Calculated properties

## film of NbB(001) (Cmcm) on Ba2ZrO4(001) (I4/mmm)
r2SCAN+rVV10 results
remark: this method failed a lab check: work of separation
work of separation: 1.81 J/m²

## film of Sn(100) on β-silicon nitride-structured Si3N4(10−10)
r2SCAN+rVV10 results
remark: this method failed its lab check
work of separation: 1.54 J/m²
work of adhesion (at most twice the metal's surface energy): 1.19 J/m²
contact angle: 0 degrees

## Pm-3m PrHg(110) on Im-3m W(110)
r2SCAN+rVV10 results
work of separation: 2.97 J/m²
shortest distance across: 2.82 Å
contact potential: -1.61 eV

## film of Cr(110) on AlF3(11−20)
r2SCAN+rVV10 results
remark: this method failed a lab check: a work of adhesion's change between two substrates
work of separation: 0.830 J/m²
work of adhesion (at most twice the metal's surface energy): 0.827 J/m²
contact angle: 137 degrees

## film of Ta2N(11-2-1) (P-31m) on SrMg2N2(10-11) (P-3m1)
r2SCAN+rVV10 results
remark: this method failed a lab check: work of separation
work of separation: 1.61 J/m²

## film of Bi(0001) (R-3m) on VRh3(111) (Pm-3m)
r2SCAN+rVV10 results
work of separation: 1.71 J/m²
shortest distance across: 2.77 Å
contact potential: -0.90 eV

## film of Ti(0001) on B-terminated MgB2(0001)
r2SCAN+rVV10 results
remark: this method failed its lab check
work of separation: 8.05 J/m²
work of adhesion (at most twice the metal's surface energy): 4.81 J/m²
contact angle: 0 degrees

## film of CuZn(110) on zinc blende-structured SiC(110)
r2SCAN+rVV10 results
remark: this method failed its lab check
work of separation: 2.41 J/m²
work of adhesion (at most twice the metal's surface energy): 2.41 J/m²
contact angle: 60 degrees

## P63/mmc Mg(0001) on P42/ncm AuI(001)
r2SCAN+rVV10 results
remark: this method failed a lab check: work of separation
work of separation: 0.26 J/m²

## film of AlInP2(112) (P-4m2) [zincblende (110)] on CdCN2(11-20) (R-3m)
r2SCAN+rVV10 results
work of separation: 1.29 J/m²
shortest distance across: 1.91 Å
interface dipole: 1.05 eV

## film of ScGe(001) (Cmcm) on Pr2O2Se(0001) (P-3m1)
r2SCAN+rVV10 results
remark: this method failed a lab check: work of separation
work of separation: 1.38 J/m²

## film of SrTiO3(100) (Pm-3m) on FeS2(100) (Pa-3)
r2SCAN+rVV10 results
work of separation: 0.891 J/m²
shortest distance across: 2.60 Å
interface dipole: 0.613 eV

## film of La(0001) (P6_3/mmc) on AlN(0001)A (P6_3mc), lattice match 3
r2SCAN+rVV10 results
remark: this method failed a lab check: work of separation
work of separation: 3.21 J/m²

## film of Pb2ZrTiO6(110) (I4mm) [perovskite (100)] on InGaP2(100) (P-4m2) [zincblende (110)], lattice match 3
r2SCAN+rVV10 results
work of separation: 0.899 J/m²
shortest distance across: 2.14 Å
interface dipole: -1.53 eV

## film of Ar(111) (Fm-3m) on InSe(0001) (P6_3/mmc)
r2SCAN+rVV10 results
work of separation: 0.12 J/m²
shortest distance across: 3.78 Å
interface dipole: -0.08 eV

## film of OsAs2(010) (Pnnm) on Ga4GeO8(20-1) (C2/m)
r2SCAN+rVV10 results
work of separation: 0.312 J/m²
shortest distance across: 1.92 Å
interface dipole: -0.712 eV